When orthorhombic MnFeP₂O₈ in #31 (for T = 300 K) is calculated with r2SCAN+U, the ω at 50% κph accumulation (100 nm grains) is 83 cm^-1 and the ω at 90% κph accumulation (100 nm grains) is 204 cm^-1.

We ran r2SCAN+rVV10 on orthorhombic RbTlCu₂Br₄ (rubidium thallium copper bromide) in #23 and found that its distance to the convex hull is 50 meV/atom, its cohesive energy is 3.04 eV per atom, its crystallographic density Dx is 5.07 g cm⁻³ and its formation energy per atom including spin-orbit coupling is -0.843 eV per atom.

We ran DFT-r2SCAN on trigonal Sn₃Ge₈Pb in #156 ((112̄0) biaxial strain, ε∥ = -2.25%, ε⊥ = 0) and found that its frequency of the lowest Γ-point optical mode (negative values denote imaginary frequencies) is 24.43 cm^-1.

When monoclinic Nb₆Rb₃SBr₁₇ in #15 is calculated with r2SCAN+rVV10, the Bader partial charge averaged over Rb sites is 0.87 e, the Bader partial charge averaged over Nb sites is 1.50 e, the Bader partial charge averaged over S sites is -1.41 e and the Bader partial charge averaged over Br sites is -0.60 e.

When orthorhombic MgGa₂PbN₄ (magnesium gallium lead nitride) in #25 is calculated with PET-MAD-S 1.6 (machine-learned potential), the frequency of the lowest Γ-point optical mode (negative values denote imaginary frequencies) is 101.5 cm^-1.

When CmPt2 in Fd-3m is calculated with DFT-r2SCAN, the C11 is 249 GPa, the C12 is 134 GPa and the C44 is 90.4 GPa.

We ran DFT-r2SCAN on the (100) surface of CaNiAl6 in P4/mmm (ending in 4 Al over CaNiAl2 and, on the other side, ending in CaNiAl2 over 4 Al) and found that its averaged surface energy E_surf is 1.21 J/m^2 and its average isotropic surface stress (positive = tensile) is 1.1 N/m.

We ran r2SCAN+rVV10 shifted to the HSE06 gap on monoclinic Na₃GeSe₃ in #14 and found that its optical absorption edge at 1 μm⁻¹ (direct transitions only) is 2.94 eV, its calculated blueshift of the absorption onset from the bandgap is 0.03 eV, its optical absorption edge at 10 μm⁻¹ (direct transitions only) is 3.16 eV, its α_direct at λ = 589 nm is 0.00 per μm and its ideal solar cell efficiency for a 0.5 μm thick absorber with direct absorption only is 5.2 %.

When rhombohedral CaTi₄S₈ (calcium titanium sulfide) in #166 is calculated with DFT-r2SCAN, the cell volume per atom is 21.2 Å³ per atom.

We ran DFT-r2SCAN on orthorhombic Y₂PtZn intermetallic in #38 and found that its reflectivity at 450 nm is 43 %, its reflectivity at 550 nm is 57 %, its reflectivity at 633 nm is 63 % and its reflectivity at 650 nm is 64 %.

When orthorhombic ordered TiGe₀.₅Si₁.₅ in #20 is calculated with DFT-r2SCAN, the room-temperature resistivity is 13.0 micro-ohm cm.

When Ga5SbAs2Se3 in Pmm2 is calculated with PET-OMAD-S (machine-learned potential), the K0 is 41 GPa.

When the Au–a-SiO₂ interface is calculated with r2SCAN with HSE06 band edges (remark: a learned potential made the glass; doubtful), the p-SBH is 4.337 eV.

When Al2SeO6 in P42/mnm is calculated with DFT-HSE06, the calculated energy band gap is 3.49 eV.

When tetragonal Pd₂CuGa intermetallic in #123 (ε_biax = -1.6% in the (001) plane) is calculated with MGGAC, the density of states within about 0.2 eV of the Fermi energy is 0.185 states/eV per atom.

We ran DFT-r2SCAN on hexagonal YAgAu₄ intermetallic in #191 and found that its formation energy per atom is -0.46 eV per atom.

We ran r2SCAN+rVV10 on orthorhombic La₃SnSb₂ (lanthanum tin antimonide) in #71 and found that its formation energy per atom is -1.23 eV per atom.

We ran DFT-r2SCAN on YMg2Cu9 in P63/mmc and found that its EFG tensor eigenvalue Vzz for Y is 5.65 ×10²¹ V/m², its η of the EFG at Y is 0.00 and its EFG tensor eigenvalue Vzz for Mg is 0.02 ×10²¹ V/m².

When orthorhombic MgCrO₃ (magnesium chromium oxide) in #62 is calculated with r2SCAN+U, the electron effective mass along the a axis is 1.8 mₑ, the electron mass parallel to the c-axis is 3.5 mₑ and the electron effective mass along b is 9.7 mₑ.

When Sc2WO6 in P42/mnm (at 600 K) is calculated with DFT-r2SCAN, the κph is 4.9 W m⁻¹ K⁻¹, the monoisotopic lattice thermal conductivity is 4.9 W m⁻¹ K⁻¹, the lattice thermal conductivity at a crystallite size of 100 nm is 3.8 W m⁻¹ K⁻¹, the lattice component of thermal diffusivity is 1.5 mm²/s, the isochoric heat capacity Cv is 3.25 MJ/(m³ K) and the heat-capacity-weighted anharmonic phonon linewidth as a percentage of frequency is 5.4.

When arsenic on the selenium site in orthorhombic Ge₄Se₉ in #29 (position 4a, x/a = 0.15, y/b = 0.3, z/c = 0.09) is calculated with r2SCAN+rVV10 with HSE06 band edges, the number of unpaired electrons in the +1 charge state is 0.00, the number of unpaired electrons in the 0 charge state is 1 and the number of unpaired electrons in the -1 charge state is 0.00.

We ran DFT-r2SCAN on K4AgF5 in I4/m and found that its first-neighbor distance r(Ag–F) is 2.49 Å and its first-neighbor distance r(K–F) is 2.57 Å.

When triclinic Pt₆Cu₅ intermetallic in #2 is calculated with DFT-r2SCAN, the ωp is 3.67 eV, the root-mean-square Fermi velocity is 3.17 ×10⁵ m/s, the interconnect figure of merit ρλ is 13.2 ×10⁻¹⁶ Ω m², the smallest principal plasma frequency is 3.36 eV, the maximum plasma frequency is 3.98 eV and the product of resistivity and electron mean free path along the most favourable axis is 12.4 ×10⁻¹⁶ Ω m².

We ran DFT-r2SCAN on tetragonal Mn₂CoNi intermetallic in #123 and found that its Fermi-level density of states is 0.48 per eV per atom.

We ran DFT-r2SCAN on hexagonal CaPt₂Zn₃ intermetallic in #191 and found that its modulus of rigidity (G) is 36.2 GPa, its modulus of elasticity is 98.3 GPa, its Poisson's ratio ν is 0.36, its crystallographic density Dx is 9.86 g cm⁻³, its modulus of hydrostatic compression is 114 GPa and its A^U is 0.08.

We ran r2SCAN+SOC on electron carriers in orthorhombic BWO in #41 and found that its maximum PF/τ at 300 K is 6.6 ×10¹⁰ W/(m K² s), its maximum PF/τ at 600 K is 14 ×10¹⁰ W/(m K² s) and its maximum PF/τ at 900 K is 22 ×10¹⁰ W/(m K² s).

We ran DFT-r2SCAN on the (201̄) facet of monoclinic Ta₅Se₈ (tantalum selenide) in #12 (top layer Ta, then Se) and found that its WF is 3.57 eV.

When aluminum on the magnesium site in tetragonal ordered Mg₀.₂₅Zn₀.₇₅S in #121 is calculated with DFT-HSE06, the trap level Et − Ev (+/0) is 3.57 eV and the trap depth Ec − Et (+/0) is 0.05 eV.

We ran DFT-HSE06 on indium on the tin site adjacent to yttrium on the tin site in α-stannous oxide and found that its total magnetic moment in charge state 0 is 0 μ_B.

When Mg3CdO4 in Pmn21 (at 300 K) is calculated with DFT-r2SCAN, the Λ_median of heat-carrying phonons is 200 nm, the median speed of heat-carrying phonons is 3.0 km s⁻¹ and the median lifetime of the phonons responsible for heat conduction is 59 ps.

When Cu2CdSiS4 in I-42m (at 300 K) is calculated with DFT-r2SCAN, the ω at 50% κph accumulation (100 nm grains) is 43 cm^-1 and the ω at 90% κph accumulation (100 nm grains) is 82 cm^-1.

We ran r2SCAN+rVV10 on rhombohedral Li₂NbI₆ (lithium niobium iodide) in #148 and found that its me* (∥ ab) is 1.6 mₑ and its electron mass parallel to the c-axis is 1.3 mₑ.